2H-Si | DFT (PBEsol) | cell volume 80.22 Å³ | number of atoms in the cell 4
Ga2MnRhRu2 [C2/m, monoclinic] | DFT (PBEsol) (remark: not the ground state) | unit-cell volume 316.1 Å³ | number of atoms in the cell 24 | volume per atom 13.17 Å³